Computed values

Hf<sub>3</sub>Fe<sub>2</sub>Ir (space group P4/mmm); r²SCAN + spin-orbit coupling; magnetocrystalline anisotropy constant -1.27 MJ/m³; magnetocrystalline energy -0.39 meV per magnetic atom; spin magnetization 0.13 T
Fe6CoGe (space group R-3m); r²SCAN + spin-orbit coupling; magnetocrystalline anisotropy constant 0.74 MJ/m³; magnetocrystalline energy 0.063 meV per magnetic atom; μ₀H_a 0.85 T; magnetic hardness parameter κ 0.44; theoretical maximum energy product 905 kJ/m³; spin magnetization 2.19 T
Fe<sub>6</sub>Rh<sub>5</sub>Pd (space group Immm); r²SCAN + spin-orbit coupling; magnetocrystalline anisotropy constant 0.11 MJ/m³; magnetocrystalline energy 0.019 meV per magnetic atom; μ₀H_a 0.15 T; magnetic hardness parameter κ 0.20; theoretical maximum energy product 205 kJ/m³; spin magnetization 1.83 T
Mn<sub>4</sub>FeCo<sub>10</sub>Si<sub>5</sub> (space group R-3m); r²SCAN + spin-orbit coupling; magnetocrystalline anisotropy constant -0.0050 MJ/m³; magnetocrystalline energy -0.0004 meV per magnetic atom; spin magnetization 1.39 T
CrFe2Pt (space group I-4m2); r²SCAN + spin-orbit coupling; magnetocrystalline anisotropy constant -1.04 MJ/m³; magnetocrystalline energy -0.11 meV per magnetic atom; spin magnetization 0.60 T
lanthanum manganese aluminum selenide La3MnAlSe7 (space group #173); r²SCAN + spin-orbit coupling; magnetocrystalline anisotropy constant -0.070 MJ/m³; magnetocrystalline energy -0.13 meV per magnetic atom
tantalum vanadium gold nitride TaV2AuN (space group #123); r²SCAN + spin-orbit coupling; magnetocrystalline anisotropy constant 2.17 MJ/m³; magnetocrystalline energy 0.46 meV per magnetic atom
VMoS4 (space group P-6m2); r²SCAN + spin-orbit coupling; magnetocrystalline anisotropy constant -0.18 MJ/m³; magnetocrystalline energy -0.12 meV per magnetic atom; spin magnetization 0.10 T
MgIrF<sub>6</sub> (space group R-3); r²SCAN + spin-orbit coupling; magnetocrystalline anisotropy constant -25.4 MJ/m³; magnetocrystalline energy -16 meV per magnetic atom; spin magnetization 0.12 T
Nb<sub>2</sub>Mn<sub>3</sub>Ru (space group P6<sub>3</sub>/mmc); r²SCAN + spin-orbit coupling; magnetocrystalline anisotropy constant 0.25 MJ/m³; magnetocrystalline energy 0.047 meV per magnetic atom
FePd<sub>9</sub>Cu<sub>2</sub> (space group P4/mmm); r²SCAN + spin-orbit coupling; magnetocrystalline anisotropy constant -0.66 MJ/m³; magnetocrystalline energy -0.71 meV per magnetic atom
BaMn<sub>2</sub>PN (space group Cmcm); r²SCAN + spin-orbit coupling; magnetocrystalline anisotropy constant 0.53 MJ/m³; magnetocrystalline energy 0.15 meV per magnetic atom